Calculated properties

[r²SCAN+rVV10] BaSrI4 (Pmn21): conventional cell volume = 484.7 Å³, number of atoms in the cell = 12